First-principles data

Within PBEsol+DMFT, Bi2Pd(110) in Fm-3m, No. 225 (7.2 Å thick film) is found to have an electronic heat capacity coefficient γ of 3.783 mJ/(mol K²).
CrFe2NiB4 in Pmma, No. 51 (double counting: fixed, bands: r2scan, kelvin: 600) was studied in r²SCAN+DMFT at 600 K with a fixed double counting, where its magnetic ions' share of the states at the poorer edge of the gap by DMFT, taken as 0 if there is no gap or a wide band sets it equals 0.00 % and its electronic heat capacity coefficient by DMFT equals 68.8 mJ/(mol K²).
RuRhPt in I4mm, No. 107 was studied in r²SCAN, where its energy above hull equals 8 meV/atom, its cohesive energy equals 5.84 eV/atom, its states at Fermi level equals 0.86 per eV per atom, its unenhanced Sommerfeld coefficient equals 6.06 mJ/(mol K²), its density equals 15.6 g/cm³ and its formation energy with spin-orbit coupling equals -0.029 eV/atom.
Ba3CrN3 in P63/m, No. 176 was studied in PBEsol+DMFT, where its electronic heat capacity coefficient γ equals 4.004 mJ/(mol K²).
Within r²SCAN, BaAgGa2Sn in Imm2, No. 44 is found to have an energy above hull of 43 meV/atom, a cohesive energy of 3.20 eV/atom, a states at Fermi level of 0.39 per eV per atom, an unenhanced Sommerfeld coefficient of 4.55 mJ/(mol K²), a density of 6.72 g/cm³ and a formation energy with spin-orbit coupling of -0.428 eV/atom.
Within PBEsol+DMFT, Rh4NiCu5 in P3m1, No. 156 is found to have an electronic heat capacity coefficient γ of 45.96 mJ/(mol K²).
Within PBEsol+DMFT, FeAuGa2 in Pmma, No. 51 is found to have an electronic heat capacity coefficient γ of 15.580 mJ/(mol K²).
Sr2Mo2CP2 in C2/m, No. 12 was studied in PBEsol+DMFT, where its electronic heat capacity coefficient γ equals 15.911 mJ/(mol K²).